First-principles data

crystal & symmetry & case & theory & remark & result & observed \\
\hline
B2O3 & Pbcn & - & DD-RSH-CAM & - & calculated energy by which the lowest direct gap exceeds the band gap with the DD-RSH-CAM functional 0.20 eV & - \\
Ta3VB8 & P6/mmm & - & DFT (r2SCAN) & - & unsigned on-site spin magnetic moment (V, w/ SOC) 0.37 μB & - \\
Cu2TiSe3 & Pmmn & - & DFT (r2SCAN) & - & net magnetic moment μ 0.0 μ_B/atom & - \\
CdGa4As4Se & R3m & - & DFT (r2SCAN) & - & conduction-band Fröhlich electron–phonon coupling constant 0.082; polaron binding energy for electrons 2.5 meV; polaron-renormalized electron effective mass 0.051 m_0; hole Fröhlich parameter αh 0.225; hole polaron binding energy 6.9 meV; effective LO phonon energy ħω_LO 30 meV & - \\
YBiSe3 & R3m & - & DFT (r2SCAN) & - & refractive index for light polarized perpendicular to the c axis 3.271; refractive index for polarisation parallel to the c-axis 2.707 & - \\
BaCa2GaO4F & I4/mcm & - & DFT (PBEsol) & - & V/N 13 Å³/atom & - \\
PtSi & P4/nmm & - & DFT (PBEsol) & - & 300 K lattice-scattering resistivity in the basal plane 10.14 micro-ohm cm; 300 K lattice-scattering resistivity along c 8.357 micro-ohm cm; total EPC strength λ 0.166; mean free path le of conduction electrons at 300 K 26.17 nm & PtSi (Pnma): resistivity = 28 μΩ cm, resistivity = 30 μΩ cm \\
CH3NH3AsO2·H2O & P21 & valence-band holes & r2SCAN + spin-orbit coupling & - & maximum PF/τ at 300 K 5.3 ×10¹⁰ W/(m K² s); maximum PF/τ at 600 K 9.2 ×10¹⁰ W/(m K² s); maximum PF/τ at 900 K 11 ×10¹⁰ W/(m K² s) & - \\
Pt2SeS3 & C2/m & - & r2SCAN+rVV10 & - & calculated E_gap 0.9 eV & - \\
Ti2IrZn5 & Pbam & - & DFT (r2SCAN) & - & Im ε_inter at ħω = 3 eV 12; Im ε_inter at ħω = 5 eV 11 & - \\
Mn3Rh & Pm-3m & - & hybrid DFT (HSE06) & - & density of electronic states g(E) within roughly 0.2 eV on either side of the Fermi level 0.655 states/eV per atom; average vF 5.736 10⁵ m/s & - \\
TbFeO3 & Pnma & (001) surface, ending in 2 O over O & r2SCAN+U & 4f levels left out & directionally averaged tensile surface stress 2.1 N/m & - \\
Nb6Si5 & Ibam & - & DFT (r2SCAN) & - & K0 197 GPa & - \\
beta-As2Te3 & R-3m & Te vacancy, 6c site (0, 0, 0.22) & hybrid DFT (HSE06) & further charges may be stable & (2+/0) thermodynamic transition level above the valence band edge 0.34 eV; (2+/0) thermodynamic transition level below the conduction band edge 0.18 eV & - \\
KMn(CO3)(PO4) & P21 & - & r2SCAN+U & - & electron m* (∥ b) 1.1 m_0 & - \\
amorphous Al67Sc33 oxide & - & - & DFT (r2SCAN) & a learned potential made the glass & low-frequency dielectric constant 11.687 & - \\